DFT results

According to r2SCAN+U, Fe2TiV3(PO4)6 [#1] has an energy above hull of 18 meV/atom and a density of 3.36 g/cm³.
According to r2SCAN+U shifted to the HSE06 gap, Cs2Cr(SO4)2·6H2O [#14] has a refractive index at 589 nm (at 33° from a) of 1.51, a refractive index at 589 nm (along b) of 1.51 and a refractive index at 589 nm (at 17° from c) of 1.52.
At the r²SCAN level, Mg2ZnAl2 [#15] shows a permittivity at 633 nm (ε1) of -25 and a permittivity at 633 nm (ε2) of 31.
According to r2SCAN+rVV10, trigonal Sc2C(0001) deposited on cubic CaS(100) (remark: this method failed a lab check: work of separation) has a work of separation of 0.856 J/m².
At the r²SCAN level, β-MoGe2 shows an electron phonon coupling lambda of 0.11, a three lowest branches share of lambda of 25 %, a superconducting temperature of 0.00 K, a superconducting temperature anisotropic of 0.00 K, a Sommerfeld coefficient with phonon enhancement of 0.77 mJ/(K² mol of formula units) and a states of both spins at Fermi level of 0.10 per eV per atom.
At the rMS-RPBEl level, BeSe2 [P63/mmc] (at 2 GPa) shows a volume of 19 Å³ per atom.
At the r2SCAN+rVV10 level, K2CoSe2 [#72] shows a quadrupole coupling size (Co) of 11.8 MHz, a highest NQR line (Co) of 2.29 MHz, a field gradient Vzz (Se) of -9.38 ×10²¹ V/m² and a field gradient's asymmetry (Se) of 0.13.
At the r2SCAN+rVV10 level, Y3C [Immm] shows a mean phonon frequency (Y) of 130 cm-1 and a mean phonon frequency (C) of 357 cm-1.